Q: What does WC give for potassium neptunium telluride (KNp2Te6) (Immm) (remark: doubtful: the k-mesh, or the interpolation on it, may be too coarse)?
A: The largest local spin magnetic moment μ_spin is 3.329 μ_B.

Task: estimate the r²SCAN result for rubidium chromium sulfide (RbCr5S8) (C2/m) (+0.5% biaxial strain in the (001) plane).
Answer: largest local spin magnetic moment μ_spin 3.082 μ_B, strain energy 0.387 meV atom⁻¹ and average in-plane normal stress (+ tensile, − compressive) 0.720 GPa

Task: estimate the AM05+U result for MnTe (Cmc21) (+2.4% biaxial strain in the (100) plane).
Answer: largest local spin magnetic moment μ_spin 4.468 μ_B
Measurements on unstrained MnTe (NiAs type, P63/mmc) find an ordered moment of 5 μB (for Mn).

Q: What does r²SCAN+rVV10 give for an isolated sheet of vanadium tin platinum selenide (VSnPt2Se8) (C2/m) (2 layers)?
A: The largest local spin magnetic moment μ_spin is 1.345 μ_B.